First-principles data

At the DFT (r2SCAN) level, YRh3Cu2 (space group P6/mmm, No. 191) shows a shortest Rh–Cu bond length of 2.52 Å and a shortest Y–Cu bond length of 3.01 Å.
According to r2SCAN+rVV10, Sr5Sb3Br (space group P63/mcm, No. 193) has a shortest Sr–Br bond length of 3.14 Å and a shortest Sr–Sb bond length of 3.32 Å.
At the DFT (r2SCAN) level, La2Pd4InP3 (space group P-4m2) shows a shortest Pd–P bond length of 2.37 Å, a shortest Pd–In bond length of 2.67 Å and a shortest La–P bond length of 3.16 Å.
According to DFT (r2SCAN), Pu2Cl3F2 (space group C2/m, No. 12) has a shortest Pu–F bond length of 2.39 Å and a shortest Pu–Cl bond length of 2.83 Å.